Computed values

[optPBE-vdW] ScGe2SbTe5 (space group P3m1, trigonal): conduction-band effective mass = 0.24 m₀
[r2SCAN+rVV10] AgNa2ICl6 (space group P1, triclinic): conduction-band effective mass = 0.89 m₀
[r²SCAN] SrZnP14 (space group Pnma): conduction-band effective mass = 0.83 m₀
[r²SCAN] Yb3O4Br (space group Cmcm, orthorhombic): conduction-band effective mass = 13.00 m₀
[r²SCAN] YAlTeO6 (space group P-31c): conduction-band effective mass = 0.62 m₀
[PBEsol] Os2Sb2TeS (space group P-1, triclinic): conduction-band effective mass = 0.49 m₀
[HSE06] Mg2GeSiAs4 (space group I-42m, tetragonal): conduction-band effective mass = 0.09 m₀
[GAM] BeSb2 (space group P2_1/c, monoclinic), at 5 GPa (remark: doubtful): conduction-band effective mass = 0.23 m₀
[r2SCAN+U] CeOCl (space group P4/nmm, tetragonal): conduction-band effective mass = 1.70 m₀
[r2SCAN+rVV10] InCuBaSe3 (space group Cmcm, orthorhombic): conduction-band effective mass = 0.16 m₀
[r²SCAN] ScCs3F6 (space group P2_1/c, monoclinic): conduction-band effective mass = 0.49 m₀
[r²SCAN] AgKP2O6 (space group P2_1/c, monoclinic): conduction-band effective mass = 0.56 m₀
[PBEsol] Li2GeSe3 (space group Cc) (remark: doubtful): conduction-band effective mass = 0.35 m₀
[r2SCAN+U+rVV10] VSnTlBr6 (space group P312, trigonal): conduction-band effective mass = 7.10 m₀
[rVV10] C8H6N2O2Se4 (space group P-1), +1.6% biaxial strain in the (100) plane, other dimensions held (remark: doubtful): conduction-band effective mass = 0.76 m₀
[r2SCAN+rVV10] RuOClF (space group Imm2, orthorhombic): conduction-band effective mass = 0.56 m₀